Calculated properties

| Crystal | Space group | Case | Method | Result |
|---|---|---|---|---|
| Ba$_{4}$Pt | Pm$\bar{3}$m | -0.75% isotropic strain within the (001) plane | r2SCAN+rVV10 | density of states within about 0.2 eV of the Fermi energy 0.731 states/eV per atom; total energy per atom referenced to zero strain 0.674 meV atom⁻¹; mean biaxial stress (tension positive) -0.299 GPa |
| YPd$_{2}$Sn | P6$_{3}$/mmc | - | optB86b-vdW | density of states within about 0.2 eV of the Fermi energy 0.492 states/eV per atom |
| Pd$_{2}$CuAuZn | Cmcm | in the Pd$_{2}$AgAuZn lattice | GGA-PBEsol | density of states within about 0.2 eV of the Fermi energy 0.300 states/eV per atom |
| B20 NiSi | P213 | +3% shear strain between [001] and [110] | r²SCAN | density of states within about 0.2 eV of the Fermi energy 0.308 states/eV per atom; total energy per atom referenced to zero strain 2.479 meV atom⁻¹; shear stress 2.191 GPa |
| SnNi$_{3}$Ge$_{2}$ | P6/mmm | - | MS0 | density of states within about 0.2 eV of the Fermi energy 0.556 states/eV per atom |
| YMnSi | P4/nmm | in the LaMnSi lattice | rSCAN | density of states within about 0.2 eV of the Fermi energy 0.587 states/eV per atom; spin polarisation in the vicinity of the Fermi level -62.36 %; maximum spin magnetic moment on a single atom 2.578 μB |
| Ti$_{2}$NbAl$_{5}$ | Pmmm | - | SCAN | density of states within about 0.2 eV of the Fermi energy 0.388 states/eV per atom |
| SrSc2InGe | I4mm | - | WC | density of states within about 0.2 eV of the Fermi energy 1.178 states/eV per atom |